Simulation summary

crystal; space group; method; result
Ca3Sb2F; Pnma, no. 62; r2SCAN+rVV10; "electric field gradient V_zz at F 0.43 ×10²¹ V/m²; asymmetry parameter of the electric field gradient at F 0.60"
Rh6SrP4; P-6m2, no. 187; r²SCAN; "electric field gradient V_zz at Sr -2.27 ×10²¹ V/m²; asymmetry parameter of the electric field gradient at Sr 0.00; abs(C_Q) for Sr 16.7 MHz; highest ν_NQR(Sr) 2.78 MHz"
ZrBaN2; P4/nmm, no. 129; r²SCAN; "electric field gradient V_zz at Ba 8.92 ×10²¹ V/m²; asymmetry parameter of the electric field gradient at Ba 0.00; abs(C_Q) for Ba 50.9 MHz; highest ν_NQR(Ba) 25.5 MHz; electric field gradient V_zz at Zr 3.16 ×10²¹ V/m²; asymmetry parameter of the electric field gradient at Zr 0.00"
In2Ag3La; Cmmm, no. 65; r²SCAN; "electric field gradient V_zz at La 4.25 ×10²¹ V/m²; asymmetry parameter of the electric field gradient at La 0.32; abs(C_Q) for La 21.1 MHz; highest ν_NQR(La) 4.49 MHz; electric field gradient V_zz at In 5.03 ×10²¹ V/m²; asymmetry parameter of the electric field gradient at In 0.18"
Ti2PuBa3O9; P-3m1, no. 164; r2SCAN+U; "electric field gradient V_zz at Ti 0.40 ×10²¹ V/m²; asymmetry parameter of the electric field gradient at Ti 0.00; abs(C_Q) for Ti 2.40 MHz; highest ν_NQR(Ti) 0.515 MHz"
L12 Ga3Sc; Pm-3m, no. 221; r²SCAN; "electric field gradient V_zz at Sc 0.00 ×10²¹ V/m²; electric field gradient V_zz at Ga 6.70 ×10²¹ V/m²; asymmetry parameter of the electric field gradient at Ga 0.00; abs(C_Q) for Ga 27.7 MHz; highest ν_NQR(Ga) 13.9 MHz"
RuMnLaCaO6; Pc, no. 7; r2SCAN+U; "electric field gradient V_zz at Ru 1.56 ×10²¹ V/m²; asymmetry parameter of the electric field gradient at Ru 0.37; abs(C_Q) for Ru 17.3 MHz; highest ν_NQR(Ru) 5.07 MHz"
Pd4Hf3Ge2Si2; Immm, no. 71; r²SCAN; "electric field gradient V_zz at Pd 2.03 ×10²¹ V/m²; asymmetry parameter of the electric field gradient at Pd 0.93; abs(C_Q) for Pd 32.4 MHz; highest ν_NQR(Pd) 8.68 MHz; electric field gradient V_zz at Ge 8.62 ×10²¹ V/m²; asymmetry parameter of the electric field gradient at Ge 0.24"